DFT results

Lu2Te3 (space group R-3)
functional: PET-OMAD-S (machine-learned potential)
cell volume (hexagonal axes): 965.9 Å³
number of formula units Z: 6

Sc4ZrN5 (space group Cmmm)
functional: r2SCAN meta-GGA
cell volume (Z = 4): 459.2 Å³
volume per atom: 11.48 Å³

Mg2GeO4 (space group Fd-3m)
functional: vdW-DF2
cell volume (Z = 8): 599.7 Å³
volume per atom: 10.71 Å³

ScNiGa2 (space group Cmcm)
functional: r2SCAN meta-GGA
cell volume (16 atoms): 244.7 Å³